crystal	symmetry	case	theory	result
Th4Mn2Ni8Be3Si3As4N4	I4/mmm	double counting: fixed, kelvin: 600	r2SCAN+DMFT at 600 K with a fixed double counting	spectral weight on magnetic ions normalised to the total at the poorer edge of the DMFT energy gap, assigned 0 if there is no gap or a broad band sets it 0.00 %
AlNb2O6	P4_2/mnm	u: 2.0, j: 0.48, double counting: following, bands: r2scan, kelvin: 600	r2SCAN+DMFT at 600 K with U = 2 eV and J = 0.48 eV	spectral weight on magnetic ions normalised to the total at the poorer edge of the DMFT energy gap, assigned 0 if there is no gap or a broad band sets it 0.00 %
Co2NbSn	I4/mmm	double counting: fixed, bands: pbesol, kelvin: 600	PBEsol+DMFT at 600 K with a fixed double counting	spectral weight on magnetic ions normalised to the total at the poorer edge of the DMFT energy gap, assigned 0 if there is no gap or a broad band sets it 0.00 %
TiVN2	R-3m	j: 0.3, double counting: following, bands: r2scan, kelvin: 600	r2SCAN+DMFT at 600 K with J = 0.3 eV	spectral weight on magnetic ions normalised to the total at the poorer edge of the DMFT energy gap, assigned 0 if there is no gap or a broad band sets it 0.00 %
MnSnF4	P-1	double counting: following, bands: pbesol, kelvin: 600	PBEsol+DMFT at 600 K with no U on the anions	spectral weight on magnetic ions normalised to the total at the poorer edge of the DMFT energy gap, assigned 0 if there is no gap or a broad band sets it 0.00 %
Ba2LaRuNb4O15	P4/mbm	double counting: following, bands: pbesol, kelvin: 600	PBEsol+DMFT at 600 K	spectral weight on magnetic ions normalised to the total at the poorer edge of the DMFT energy gap, assigned 0 if there is no gap or a broad band sets it 0.00 %
LiMnRh4Al6	P-3m1	double counting: fixed, bands: pbesol, kelvin: 600	PBEsol+DMFT at 600 K with a fixed double counting	spectral weight on magnetic ions normalised to the total at the poorer edge of the DMFT energy gap, assigned 0 if there is no gap or a broad band sets it 0.00 %
Ni2Pd3Cu	P4mm	double counting: following, bands: pbesol, kelvin: 600	PBEsol+DMFT at 600 K	spectral weight on magnetic ions normalised to the total at the poorer edge of the DMFT energy gap, assigned 0 if there is no gap or a broad band sets it 0.00 %
Fe3Ni3P2	C2	-	r2SCAN+DMFT at 600 K with a fixed double counting	spectral weight on magnetic ions normalised to the total at the poorer edge of the DMFT energy gap, assigned 0 if there is no gap or a broad band sets it 0.00 %; average long-lived magnetic moment of the Fe atoms from DMFT 1.42 μB
Mo4Fe4GeSi3	Pmn2_1	double counting: fixed, bands: r2scan, kelvin: 600	r2SCAN+DMFT at 600 K with a fixed double counting	spectral weight on magnetic ions normalised to the total at the poorer edge of the DMFT energy gap, assigned 0 if there is no gap or a broad band sets it 0.00 %
Fe4Pt	I4/m	-	r2SCAN+DMFT at 600 K with a fixed double counting	spectral weight on magnetic ions normalised to the total at the poorer edge of the DMFT energy gap, assigned 0 if there is no gap or a broad band sets it 0.00 %; average long-lived magnetic moment of the Fe atoms from DMFT 2.14 μB
B27 iron monoboride	-	double counting: fixed, bands: r2scan, kelvin: 600	r2SCAN+DMFT at 600 K with a fixed double counting	spectral weight on magnetic ions normalised to the total at the poorer edge of the DMFT energy gap, assigned 0 if there is no gap or a broad band sets it 0.00 %
L12 CoNi3	-	j: 0.6, double counting: fixed, bands: pbesol, kelvin: 600	PBEsol+DMFT at 600 K with J = 0.6 eV and a fixed double counting	spectral weight on magnetic ions normalised to the total at the poorer edge of the DMFT energy gap, assigned 0 if there is no gap or a broad band sets it 0.00 %
ThNiSi3	Cmmm	-	r2SCAN+DMFT at 600 K with a fixed double counting	spectral weight on magnetic ions normalised to the total at the poorer edge of the DMFT energy gap, assigned 0 if there is no gap or a broad band sets it 0.00 %
orthorhombic CuGeO3	Pmma	double counting: following, bands: pbesol, kelvin: 600	PBEsol+DMFT at 600 K	spectral weight on magnetic ions normalised to the total at the poorer edge of the DMFT energy gap, assigned 0 if there is no gap or a broad band sets it 0.00 %
TiTa4Se2S6	P6_3/mmc	double counting: fixed, bands: r2scan, kelvin: 600	r2SCAN+DMFT at 600 K with a fixed double counting	spectral weight on magnetic ions normalised to the total at the poorer edge of the DMFT energy gap, assigned 0 if there is no gap or a broad band sets it 0.00 %
Mn3PdGa8	P4/mmm	double counting: fixed, bands: pbesol, kelvin: 600	PBEsol+DMFT at 600 K with a fixed double counting	spectral weight on magnetic ions normalised to the total at the poorer edge of the DMFT energy gap, assigned 0 if there is no gap or a broad band sets it 0.00 %